compound	space group	functional	result
RbSn3SbTe5	Cm	r2SCAN	unit-cell volume (20 atoms) 725.2 Å³
Ti2LaLiTe6	Cmc2_1, orthorhombic	r2SCAN	cell volume V (Z = 4) 1258 Å³; volume per atom 31.46 Å³
ZrSiTe	P4/nmm, tetragonal	rVV10	unit cell volume (6 atoms) 139.1 Å³
Ni2O	Imma, orthorhombic	r²SCAN+U	unit cell volume (Z = 4) 129.6 Å³
InGa2TiSb4	Pmm2	PET-OMat-S (machine-learned potential)	unit cell volume 257.5 Å³; number of formula units Z 1
Al2In3N2As3	R3m, rhombohedral	SevenNet-0 (machine-learned potential)	conventional cell volume (hexagonal axes, 30 atoms) 641.1 Å³
ordered Si0.5Ge0.5	I-4m2, tetragonal	SevenNet-0 (machine-learned potential)	unit cell volume 68.88 Å³; number of atoms in the cell 4
AlZn2Ca4	R-3m, rhombohedral	PBEsol	volume of the unit cell (hexagonal axes, 21 atoms) 567.2 Å³
ordered BaZr0.5Ti0.5O3	Fm-3m, cubic	TM	cell volume (40 atoms) 551.3 Å³
ScNaGeS4	C2/m, monoclinic	r²SCAN+rVV10	volume of the unit cell 651.6 Å³; number of formula units Z 4; volume per atom 23.27 Å³
SbSe2	C2/m	HSE06+D3	unit cell volume 659.5 Å³; number of formula units Z 8
C4F6	R-3m, rhombohedral	LDA	cell volume (hexagonal axes) 344.1 Å³; number of atoms in the cell 30; volume per atom 11.47 Å³
PbGe2SnTe5	P3m1, trigonal	vdW-DF	unit cell volume (9 atoms) 318.0 Å³
IrThTe	Imm2, orthorhombic	r2SCAN	volume of the unit cell (Z = 4) 282.8 Å³
PtBr2F	Immm, orthorhombic	r²SCAN+rVV10	unit cell volume (Z = 2) 176.8 Å³
BiSrF7	P2_1, monoclinic	r2SCAN	volume of the conventional unit cell 310.0 Å³; number of atoms in the cell 18; volume per atom 17.22 Å³
Zn4Ti	R-3m, rhombohedral	r2SCAN	unit cell volume (hexagonal axes, 15 atoms) 220.2 Å³
In2SeS	P-3m1	PBE+D3(BJ)	conventional cell volume 222.1 Å³; number of formula units Z 2
SnPbTe2	P4/mmm, tetragonal	vdW-DF-cx	unit cell volume (Z = 1) 133.6 Å³
TiCs2Br3I3	R3m, rhombohedral	PBEsol	cell volume V (hexagonal axes) 1010 Å³; number of atoms in the cell 27; volume per atom 37.40 Å³
BiGa5P4	Pca2_1, orthorhombic	r²SCAN+rVV10	unit cell volume (80 atoms) 1727 Å³
AlIn2Sb3	Cm, monoclinic	MACE-MPA-0 (machine-learned potential)	volume of the unit cell (24 atoms) 813.4 Å³
ilmenite-type ZnGeO3	-	rigid-ion Morse (force field)	volume of the conventional unit cell (hexagonal axes, 30 atoms) 291.8 Å³; volume per atom 9.728 Å³
PtSrP6	C2/m, monoclinic	r2SCAN	conventional cell volume 348.2 Å³; number of atoms in the cell 16; volume per atom 21.77 Å³